Task: estimate the r2SCAN result for La2Ru3PtGe4 [P-4m2] (remark: metallic, and in good metals electrons carry most of the heat).
Answer: bulk-to-shear modulus ratio 1.74, longitudinal wave velocity 4.87 km/s, shear wave velocity 2.78 km/s, Debye sound velocity v_D 3.09 km/s, T_D 345 K and κ_L,min 0.82 W/m·K

Task: estimate the r2SCAN+U result for MnPaNpO6 [P21/c].
Answer: principal EFG component V_zz at the Mn site -2.34 ×10²¹ V/m², electric field gradient asymmetry η at the manganese nucleus 0.41, magnitude of e²qQ/h at the Mn site 18.6 MHz and position of the highest-frequency peak in the manganese NQR spectrum 5.43 MHz

Task: estimate the r2SCAN+rVV10 and r2SCAN result for InGa3As4 [P-43m].
Answer: C11 108 GPa, C12 51.7 GPa and C44 52.7 GPa

Task: estimate the r2SCAN+rVV10 result for Li3Ba6I14 [P3].
Answer: Bader volume averaged over Li sites 4.1 Å^3, Bader volume averaged over Ba sites 29.7 Å^3 and Bader volume averaged over I sites 51.2 Å^3